First-principles data

According to r2SCAN, tetragonal Pd2CaGe2 (I4/mmm, no. 139) has a unit-cell volume of 187.8 Å³ and a number of atoms in the cell of 10.